r²SCAN+rVV10 predicts that In (001) on BeSe (100) (remark: this method failed a lab check: work of separation) has a work of interfacial separation of 0.572 J/m². r²SCAN+rVV10 gives Li2O (111) on BaCO3 (001) a work of interfacial separation of 0.530 J/m², a minimum distance across the interface d_min of 1.95 angstrom and an interface dipole potential step ΔV of 0.888 eV. r²SCAN+rVV10 predicts that P6322 SrTa4O11(10-12) on Pbcn Rh2S3(001), fit 2 has a work of interfacial separation of 0.992 J/m², a minimum distance across the interface d_min of 1.65 angstrom and an interface dipole potential step ΔV of -0.723 eV. r²SCAN+rVV10 predicts that Fm-3m LaTe(100) on P63mc AlN(10-10) (remark: this method failed a lab check: work of separation) has a work of interfacial separation of 1.17 J/m². r²SCAN+rVV10 predicts that Fm-3m Pt(100) on P-6m2 WN(10-12), fit 3 has a work of interfacial separation of 5.90 J/m², a minimum distance across the interface d_min of 2.65 angstrom and a ΔΦ (Pt relative to WN) of 1.41 eV. r²SCAN+rVV10 gives Au (110) on RbHoS2 (10-14) (remark: this method failed a lab check: work of separation) a work of interfacial separation of 1.14 J/m². r²SCAN+rVV10 gives HfRu (100) on BaSe3 (001) (remark: this method failed a lab check: work of separation) a work of interfacial separation of 3.25 J/m². r²SCAN+rVV10 predicts that C2/c LuNbO4(010) on P21/c TaON(100) has a work of interfacial separation of 2.26 J/m², a minimum distance across the interface d_min of 2.09 angstrom and an interface dipole potential step ΔV of -0.904 eV. r²SCAN+rVV10 gives P4/nmm ZrSiS(001) on P63/mmc TaS2(0001) a work of interfacial separation of 0.37 J/m², a minimum distance across the interface d_min of 3.25 angstrom and a ΔΦ (ZrSiS relative to TaS2) of -1.29 eV. r²SCAN+rVV10 predicts that Fm-3m NaF(100) on Pmc21 AlInN2(010) [wurtzite (10-10)] has a work of interfacial separation of 0.654 J/m², a minimum distance across the interface d_min of 2.27 angstrom and an interface dipole potential step ΔV of -1.75 eV. r²SCAN+rVV10 predicts that Pd(111) on WSi2(110) (molybdenum disilicide structure) (remark: this method failed its lab check) has a work of separation (WoS) of 4.67 J/m², an effective work of adhesion min(W_sep, 2γ_metal) of 3.78 J/m² and a contact angle of 0 deg. r²SCAN+rVV10 gives GeSb2Te4 (0001) on MgB4 (100) a work of interfacial separation of 0.46 J/m² and a minimum distance across the interface d_min of 2.94 angstrom. r²SCAN+rVV10 gives MoN (10-10) on VFeSb (100) (remark: this method failed a lab check: work of separation) a work of interfacial separation of 2.70 J/m². r²SCAN+rVV10 predicts that NdRhO3 (001) on HgCdTe2 (100) [zincblende (110)] has a work of interfacial separation of 0.817 J/m², a minimum distance across the interface d_min of 2.17 angstrom and an interface dipole potential step ΔV of -0.141 eV. r²SCAN+rVV10 predicts that the interface between Cu (111) and ZnO (10−10) (remark: this method failed a lab check: a work of adhesion's change between two substrates) has a work of separation (WoS) of 1.60 J/m², an effective work of adhesion min(W_sep, 2γ_metal) of 1.60 J/m² and a contact angle of 98.0 deg. r²SCAN+rVV10 gives Li2S (111) on BaO2H2 (001) a work of interfacial separation of 0.906 J/m² and a minimum distance across the interface d_min of 1.93 angstrom.